DFT results

1. Pd₂AgO₃ (P3̄m1, #164): r2SCAN energy above the convex hull 54 meV per atom, E_coh 3.70 eV atom⁻¹, crystal density 7.66 g/cm^3
2. U₂LaRb₃S₆ (C2/m, #12): r²SCAN+rVV10 energy above the convex hull 0.0 meV per atom, E_coh 5.00 eV atom⁻¹, crystal density 5.04 g/cm^3
3. Mn5FeO12 (C2/m): r²SCAN+U+rVV10 energy above the convex hull 122 meV per atom, crystal density 4.64 g/cm^3
4. Y₃LaK₄Te₈ (R3̄m, #166): r²SCAN+rVV10 energy above the convex hull 6 meV per atom, E_coh 4.24 eV atom⁻¹, crystal density 4.58 g/cm^3, E_form (SOC) -1.673 eV atom⁻¹